When PbBeS2 [P-6m2] is calculated with rVV10, the unit-cell volume is 202.0 Å³, the number of atoms in the cell is 8 and the volume per atom is 25.25 Å³. We ran PBEsol on HgCd3STe3 [Amm2] and found that its unit-cell volume is 508.3 Å³ and its number of atoms in the cell is 16. We ran SevenNet-l3i5 (machine-learned potential) on Mn6RuPtN2 [P4/mmm] and found that its unit-cell volume (10 atoms) is 116.9 Å³. We ran r2SCAN on In2PAs [P3m1] and found that its unit-cell volume is 355.3 Å³, its number of formula units Z is 4 and its volume per atom is 22.21 Å³. When Ca3Cr2Si3O12 [Ia-3d] is calculated with PBE+U, the unit-cell volume (160 atoms) is 1784 Å³. We ran PET-OMAD-S (machine-learned potential) on TiGeSi [C2/c] and found that its unit-cell volume (12 atoms) is 175.5 Å³. When Mg3Ni2 [P4132] is calculated with r2SCAN, the unit-cell volume (Z = 4) is 306.0 Å³. We ran rigid-ion Morse (force field) on ZnO [F-43m] and found that its unit-cell volume (Z = 4) is 93.24 Å³ and its volume per atom is 11.66 Å³. When TaMoIr2 [I-4m2] is calculated with HSE06, the unit-cell volume is 121.4 Å³, the number of atoms in the cell is 8 and the volume per atom is 15.18 Å³. When In2AlB3N6 [P3m1] is calculated with rev-vdW-DF2, the unit-cell volume is 130.7 Å³, the number of atoms in the cell is 12 and the volume per atom is 10.89 Å³. We ran r2SCAN on Ag and found that its unit-cell volume (4 atoms) is 69.23 Å³ and its volume per atom is 17.31 Å³. We ran r²SCAN+rVV10+SOC on Ge6H18F2N2Pd [C2/m] and found that its unit-cell volume is 691.2 Å³ and its number of atoms in the cell is 58. We ran r²SCAN+U on PtWO4 [Cmmm] and found that its unit-cell volume is 176.9 Å³ and its number of atoms in the cell is 12. When Cs2Tl2BrCl5 [I4mm] is calculated with MACE-MPA-0 (machine-learned potential), the unit-cell volume is 751.4 Å³ and the number of formula units Z is 2. We ran r2SCAN on Pd2GaAl [P21] and found that its unit-cell volume is 232.6 Å³, its number of formula units Z is 4 and its volume per atom is 14.54 Å³. We ran r²SCAN+U on Cs2MnO3 [C2/c] and found that its unit-cell volume is 474.5 Å³ and its number of formula units Z is 4.